phonons alone in r²SCAN, at 300 K gives Y$_3$P$_2$Se in P$\bar{3}$m1, trigonal a conduction-electron mean free path at room temperature calculated with r2SCAN plus any correction for spin-orbit interaction of 17.3 nm and a resistivity due to phonon scattering at room temperature, calculated with the r2SCAN functional and any correction for spin-orbit interaction of 15.95 μΩ cm.
HSE gives Tl2AgCaCl5 in Cmc21 a calculated min. direct gap of 4.29 eV, a calculated band gap with SOC of 3.70 eV and a calculated minimum vertical band gap in the presence of SOC of 4.02 eV.